Simulation summary

formula	space group	system	method	highest power factor over relaxation time (with a coefficient of at least 100 microvolt per K, 300 K) [×10¹⁰ W/(m K² s)]
InGeTe<sub>3</sub>	R-3, no. 148	holes	HSE06 + SOC	6.7